Calculated properties

[GGA-PBE] WTi3Si4 (space group #25): unit-cell volume = 119.3 Å³, number of formula units Z = 1
[MACE-MPA-0 (machine-learned potential)] Ce2S3 (cerium sesquisulfide) (space group #62): cell volume = 463.1 Å³, number of formula units Z = 4
[HSE06+D3] AsN9 (space group P21/c): cell volume V = 574.4 Å³, number of atoms in the cell = 40
[MACE-MPA-0 (machine-learned potential)] Sr2ZrRuO6 (space group #87): conventional cell volume = 269.6 Å³, number of formula units Z = 2
[PET-MAD-S 1.6 (machine-learned potential)] WMoSiN (space group #25): cell volume (Z = 1) = 51.05 Å³, volume per atom = 12.76 Å³
[GGA-PBE] hexagonal InGaO3: unit cell volume (Z = 2) = 121.4 Å³
[GGA-PBEsol] Al2BN2P (space group #156): unit-cell volume (12 atoms) = 134.3 Å³
[MACE-MPA-0 (machine-learned potential)] Ba3GeO4 (space group #221): unit cell volume = 159.4 Å³, number of atoms in the cell = 8
[OFR2] cubic PuAl3: conventional cell volume (Z = 1) = 74.79 Å³
[r²SCAN+D3(BJ)] InBr3 (indium(III) bromide) (space group #12): cell volume (16 atoms) = 501.4 Å³
[rev-vdW-DF2] Sr3Ca3Ga4As8 (space group #5): unit cell volume (36 atoms) = 938.8 Å³
[r2SCAN meta-GGA] Pb5SnSe3Te3 (space group #156): unit cell volume (Z = 1) = 380.4 Å³
[r2SCAN meta-GGA] Bi2Th3O6Se3 (space group #164): cell volume (14 atoms) = 282.8 Å³
[SevenNet-l3i5 (machine-learned potential)] ScFe2AlO6 (space group #123): conventional cell volume = 111.8 Å³, number of atoms in the cell = 10
[r2SCAN meta-GGA] NiAu2CuSn4 (space group #12): unit cell volume = 320.9 Å³, number of formula units Z = 2
[r²SCAN+rVV10] Ba2Fe2O5 (dibarium ferrite) (space group #139): unit cell volume (Z = 2) = 257.0 Å³